Calculated properties

Compound	Space group	Case	Method	Result
SrMgGa3	I-4m2, No. 119	-	r2SCAN	computed bandgap 0.00 eV
(111) ScZr3N surface	Pm-3m, No. 221	half a plane of N termination above ScZr3	r2SCAN	workfunction 4.10 eV